DFT results

With r2SCAN shifted to the HSE06 gap, we obtain for K₂PuF₇ (space group C2/c, #15) a long-wavelength refractive index of 1.65, an ε_∞ of 2.72, a n at 589 nm of 1.69, a double refraction at long wavelengths of 0.083, a birefringence (λ = 589 nm) of 0.097 and a V-number of 18. With r²SCAN, we obtain for Ba₁₀Ag₄Au (space group R3̄m, #166) a mean atomic volume of 44.2 Å³ per atom. With r²SCAN, we obtain for CaPdGa₂Si (space group Cmcm, #63) an absorptive part of the interband relative permittivity at 3 eV of 15 and an absorptive part of the interband relative permittivity at 5 eV of 6.7. Calculations on CuScTe2 (space group P3m1) with r2SCAN+rVV10 yield a V_zz(Cu) of -1.02 ×10²¹ V/m², an asymmetry parameter η of the Cu EFG tensor of 0.00, a Cu quadrupolar coupling constant C_Q (absolute value) of 5.45 MHz, a position of the highest-frequency peak in the copper NQR spectrum of 2.73 MHz, a V_zz(Sc) of -0.043 ×10²¹ V/m² and an asymmetry parameter η of the Sc EFG tensor of 0.00.